Computed values

r²SCAN gives RbHg(HF2)F4 (space group P-1) a hole effective mass at 9° from the c axis of 2.0 m_0 and a m_h* (15° from b) of 10 m_0.
r2SCAN+rVV10 predicts that ordered Ba0.5Ca0.5S (space group R-3m) has an effective mass of holes in the a–b plane of 0.99 m_0 and a m_h* (∥ c) of 0.76 m_0.
r2SCAN+rVV10 gives K2ZnPo2 (space group Ibam) a hole effective mass along b of 1.3 m_0, a hole mass along the a-axis of 1.4 m_0 and a m_h* (∥ c) of 2.7 m_0.
r²SCAN predicts that NiGa2S4 (space group C2) has a hole effective mass perpendicular to the ab plane of 0.32 m_0, a hole effective mass along b of 1.2 m_0 and a hole mass along the a-axis of 40 m_0.
r2SCAN+rVV10 gives UO2F2 (space group R-3m) an effective mass of holes in the a–b plane of 5.3 m_0 and a m_h* (∥ c) of 3.3 m_0.
r2SCAN+U gives Fe15O16 (space group C2/m) an effective mass of holes in the [101] direction of 5.1 m_0.
r2SCAN+U gives CuCoGaO4 (space group Imma) a hole mass along the a-axis of 1.1 m_0 and a hole effective mass along b of 1.3 m_0.
r²SCAN gives YBi2InO6 (space group P21/c) a hole effective mass along b of 2.2 m_0, a hole effective mass at 7° from the c axis of 3.1 m_0 and a valence-band hole effective mass at an angle of 7° to the reciprocal axis a* of 9.1 m_0.
r2SCAN+rVV10 gives Y6IrI10 (space group P-1) a hole effective mass at 2° from the c axis of 0.75 m_0, a hole effective mass along a direction 24° from [110] of 5.8 m_0 and a hole effective mass along a direction 12° from [1−10] of 6.9 m_0.
r2SCAN+rVV10 predicts that C14H12O2Se (space group C2/c) has a hole effective mass at 5° from the a axis of 4.9 m_0, a hole effective mass along b of 6.3 m_0 and a hole effective mass m_h* at 5° from the (001) normal of 12 m_0.
r2SCAN+rVV10 gives CuP4S3Br (space group Cmce) a hole mass along the a-axis of 2.0 m_0, a hole effective mass along b of 4.3 m_0 and a m_h* (∥ c) of 6.0 m_0.
r2SCAN+rVV10 gives Y2Se3 (space group P21/m) a hole effective mass along a direction 11° from [10−1] of 0.50 m_0, a hole effective mass along a direction 9° from [101] of 2.7 m_0 and a hole effective mass along b of 2.9 m_0.
r2SCAN+rVV10 predicts that C16H16BrNO4 (space group Cc) has a hole effective mass along b of 6.9 m_0, a hole effective mass at 11° from the c axis of 10 m_0 and a valence-band hole effective mass at an angle of 11° to the reciprocal axis a* of 19 m_0.
r2SCAN+rVV10 predicts that Cu2ZrBr6 (space group R-3) has an effective mass of holes in the a–b plane of 1.6 m_0 and a m_h* (∥ c) of 21 m_0.
r²SCAN gives NaAlSbH (space group R-3m) an effective mass of holes in the a–b plane of 0.35 m_0.
r2SCAN+rVV10 gives Ba4SbAsO (space group I4mm) an effective mass of holes in the a–b plane of 0.28 m_0 and a m_h* (∥ c) of 1.6 m_0.